{"compound": "trigonal Li2ThP2", "space_group": "P-3m1, No. 164", "method": "r2SCAN+rVV10", "density [g/cc]": 4.97, "E_hull (compound itself excluded from the hull) [meV atom⁻¹]": -25, "cohesive energy of the solid [eV per atom]": 4.55}